First-principles data

[DFT-r2SCAN] BaN3Cl [P21/m]: cell volume (10 atoms) = 194.4 Å³, volume per atom = 19.44 Å³
[r2SCAN+rVV10] ClPZr [P3m1]: unit cell volume = 71.70 Å³, number of atoms in the cell = 3